DFT results

DFT-r2SCAN run on WO3 (tungsten(VI) oxide) [P2_12_12_1] finished: square of the largest thickness-shear coupling factor k = 0.4 %, thin-film piezo coefficient e31f (max.) = 0.33 C m⁻², energy-harvesting figure of merit FOM_max = 0.3 GPa
r2SCAN+SOC run on Ba3CaGe2O6 [P-3m1], electrons finished: Seebeck coefficient at 900 K and a carrier concentration of 1e+18 cm⁻³ = -762 μV K⁻¹, Seebeck coefficient at 900 K and a carrier concentration of 1e+19 cm⁻³ = -564 μV K⁻¹, Seebeck coefficient at 900 K and a carrier concentration of 1e+20 cm⁻³ = -367 μV K⁻¹, Seebeck coefficient at 900 K and a carrier concentration of 1e+21 cm⁻³ = -178 μV K⁻¹
rVV10 run on W2Mo2Te5SSe2 [Pm] (remark: doubtful: it relaxed to a cell whose proportions differ from the given one's by over 8%) finished: electron band mass = 0.62 m0
DFT-r2SCAN run on NaC3O3 [Fddd] finished: C11 = 80.3 GPa, C12 = 11.2 GPa, C13 = 16.0 GPa, C22 = 41.5 GPa, C23 = 12.4 GPa, C33 = 72.5 GPa
DFT-r2SCAN run on 4H-germanium [P6_3/mmc], (10-10) surface, Ge termination above 2 Ge finished: WF = 4.7 eV; vs observed: Ge (Fd-3m): work function 4.56 eV (thermal work function)
DFT-r2SCAN run on CaNbF7 [P21/m] finished: vibrational free energy F_vib at T = 50 K = 56 meV/atom, vibrational free energy F_vib at T = 100 K = 54 meV/atom, vibrational free energy F_vib at T = 200 K = 42 meV/atom, vibrational free energy F_vib at T = 298 K = 22 meV/atom, vibrational free energy F_vib at T = 600 K = -76 meV/atom, vibrational free energy F_vib at T = 1000 K = -264 meV/atom
PET-OMat-S (machine-learned potential) run on ScHfCu2 [I4/mmm] finished: formation energy = -0.2 eV/atom
DFT-r2SCAN run on α-lead dioxide finished: Pb–O nearest-neighbor distance = 2.14 Å
DFT-r2SCAN run on YZr5N4 [C2/m] finished: electron occupation of the 4d subshell per yttrium atom = 1.8, normalized first moment of the occupied Y 4d projected density of states about EF = -3.56 eV, electron occupation of the 4d subshell per zirconium atom = 2.6, normalized first moment of the occupied Zr 4d projected density of states about EF = -2.48 eV, electron occupation of the 2p subshell per nitrogen atom = 4.1, normalized first moment of the occupied N 2p projected density of states about EF = -4.70 eV
DFT-r2SCAN run on AlFeZr [Amm2] finished: absorption length at 30.4 nm (TDDFT) = 12.3 nm, absorption length at 58.4 nm (TDDFT) = 29.7 nm, TDDFT reflectance at 30.4 nm = 1.83 %, TDDFT reflectance at 58.4 nm = 4.65 %
DFT-r2SCAN run on ordered Sc2AsTe0.5Se0.5 [P2/m] finished: imaginary dielectric function ε2 (interband only) at 3 eV = 7.9, imaginary dielectric function ε2 (interband only) at 5 eV = 9.7
DFT-r2SCAN run on AlB2N2P [I-4m2] (remark: without LO-TO splitting) finished: highest-frequency Γ mode without LO–TO splitting = 957 1/cm
DFT-r2SCAN run on Os6Eu4O19 [I23] finished: partial DOS of Eu 5d states at EF per eV and Eu atom = 0.055, partial DOS of Eu 4f states at EF per eV and Eu atom = 3.58, partial DOS of Os 5d states at EF per eV and Os atom = 0.46, partial DOS of O 2p states at EF per eV and O atom = 0.13
r2SCAN+rVV10 run on URbSe2 [P6_3/mmc] finished: computed energy gap = 0.0 eV
DFT-HSE06 run on RhKO3 [R-3] finished: computed energy gap = 1.6 eV
r2SCAN+U run on Ti9O17 [P-1] finished: formation energy relative to the convex hull = 5 meV/atom, volumetric mass density = 4.23 g cm⁻³
DFT-r2SCAN run on Ca2Pt3CuAl4 [P-4m2] finished: partial DOS of Ca 3d states at EF per eV and Ca atom = 0.42, partial DOS of Pt 5d states at EF per eV and Pt atom = 0.24, partial DOS of Cu 3d states at EF per eV and Cu atom = 0.10, partial DOS of Al 3p states at EF per eV and Al atom = 0.51
RPBE run on Co2TiScSi2 [P2_1/c], (011) surface finished: RPBE ΔE_ads(*N) = -1.08 eV
HISS run on Ti6CSb2 [Fm-3m], (101) surface, 14.3 Å film finished: computed energy gap = 0.0 eV
DFT-r2SCAN run on ZnCuYAs2 [P3m1] finished: yttrium phonon band centre = 137 1/cm, copper phonon band centre = 109 1/cm, zinc phonon band centre = 132 1/cm, arsenic phonon band centre = 171 1/cm
r2SCAN+U run on CoSrBaO4 [P2_1/m] finished: formation energy = -2.2 eV/atom
r2SCAN+rVV10 run on LaMg(100) [Pm-3m]/TiO2(112) [I4_1/amd] stack finished: minimum interfacial distance = 2.06 Å, interface dipole Δ = -1.85 eV
r2SCAN+rVV10 run on Hf(10-11) [P6_3/mmc]/Cu2ZnSiTe4(001) [I-42m] stack, coincidence cell 2 (remark: this method failed a lab check: work of separation) finished: work of separation W_sep = 2.40 J/m2
DFT-r2SCAN run on SnAgEr [P6_3mc] finished: shear elastic modulus = 46 GPa, elastic modulus = 116 GPa